DFT results

crystal  method  remark  result
Ge/ZnCdS (Zn fraction 0.5), coherently strained to (110)-oriented GaAs  HSE06 with spin–orbit coupling  -  valence-band edge of Ge above that of Zn<sub>0.5</sub>Cd<sub>0.5</sub>S 2.03 eV; calculated energy gap of Ge 0.711 eV; calculated energy gap of Zn<sub>0.5</sub>Cd<sub>0.5</sub>S 2.54 eV
SiGe (Ge fraction 0.90625)/Hg<sub>0.5</sub>Zn<sub>0.5</sub>S<sub>0.75</sub>Se<sub>0.25</sub>, coherently strained to (110)-oriented Ge  HSE06 with spin–orbit coupling  -  valence-band edge of Si<sub>0.09375</sub>Ge<sub>0.90625</sub> above that of Hg<sub>0.5</sub>Zn<sub>0.5</sub>S<sub>0.75</sub>Se<sub>0.25</sub> 1.294 eV; calculated energy gap of Si<sub>0.09375</sub>Ge<sub>0.90625</sub> 0.749 eV; calculated energy gap of Hg<sub>0.5</sub>Zn<sub>0.5</sub>S<sub>0.75</sub>Se<sub>0.25</sub> 1.360 eV
SrSnO<sub>3</sub>/K<sub>0.5</sub>Ag<sub>0.5</sub>Ta<sub>0.75</sub>Sb<sub>0.25</sub>O<sub>3</sub>, coherently strained to (001)-oriented K<sub>0.5</sub>Ag<sub>0.5</sub>Ta<sub>0.75</sub>Sb<sub>0.25</sub>O<sub>3</sub>  a dielectric-dependent hybrid with spin–orbit coupling  -  valence-band edge of SrSnO<sub>3</sub> above that of K<sub>0.5</sub>Ag<sub>0.5</sub>Ta<sub>0.75</sub>Sb<sub>0.25</sub>O<sub>3</sub> -0.596 eV; calculated energy gap of SrSnO<sub>3</sub> 4.53 eV; calculated energy gap of K<sub>0.5</sub>Ag<sub>0.5</sub>Ta<sub>0.75</sub>Sb<sub>0.25</sub>O<sub>3</sub> 3.87 eV
InPSb (Sb fraction 0.625)/InGaSb (In fraction 0.5625), coherently strained to (001)-oriented InAs<sub>0.375</sub>Sb<sub>0.625</sub>  HSE06 with spin–orbit coupling  -  valence-band edge of InP<sub>0.375</sub>Sb<sub>0.625</sub> above that of In<sub>0.5625</sub>Ga<sub>0.4375</sub>Sb -0.178 eV; calculated energy gap of In<sub>0.5625</sub>Ga<sub>0.4375</sub>Sb 0.145 eV
InAsP (P fraction 0.25)/CdSSe (Se fraction 0.875), coherently strained to (110)-oriented GaSb  HSE06 with spin–orbit coupling  -  valence-band edge of InAs<sub>0.75</sub>P<sub>0.25</sub> above that of CdS<sub>0.125</sub>Se<sub>0.875</sub> 0.792 eV; calculated energy gap of InAs<sub>0.75</sub>P<sub>0.25</sub> 0.391 eV; calculated energy gap of CdS<sub>0.125</sub>Se<sub>0.875</sub> 1.422 eV
In0.0625Ga0.9375N/Al0.75Ga0.25N on GaN(0001)  HSE06 with spin–orbit coupling  this method failed a lab check: barrier for holes  valence-band edge of In<sub>0.0625</sub>Ga<sub>0.9375</sub>N above that of Al<sub>0.75</sub>Ga<sub>0.25</sub>N 0.504 eV
PbSn<sub>0.5</sub>Ti<sub>0.5</sub>O<sub>3</sub>/LaGaO<sub>3</sub>, coherently strained to (001)-oriented LaGaO<sub>3</sub>  a dielectric-dependent hybrid with spin–orbit coupling  -  valence-band edge of PbSn<sub>0.5</sub>Ti<sub>0.5</sub>O<sub>3</sub> above that of LaGaO<sub>3</sub> 1.009 eV; calculated energy gap of PbSn<sub>0.5</sub>Ti<sub>0.5</sub>O<sub>3</sub> 3.041 eV; calculated energy gap of LaGaO<sub>3</sub> 5.822 eV
Sr<sub>0.5</sub>Ca<sub>0.5</sub>SnO<sub>3</sub>/LaAl<sub>0.25</sub>In<sub>0.75</sub>O<sub>3</sub>, coherently strained to (001)-oriented LaAl<sub>0.25</sub>In<sub>0.75</sub>O<sub>3</sub>  a dielectric-dependent hybrid with spin–orbit coupling  -  valence-band edge of Sr<sub>0.5</sub>Ca<sub>0.5</sub>SnO<sub>3</sub> above that of LaAl<sub>0.25</sub>In<sub>0.75</sub>O<sub>3</sub> -0.856 eV; calculated energy gap of Sr<sub>0.5</sub>Ca<sub>0.5</sub>SnO<sub>3</sub> 4.445 eV; calculated energy gap of LaAl<sub>0.25</sub>In<sub>0.75</sub>O<sub>3</sub> 5.284 eV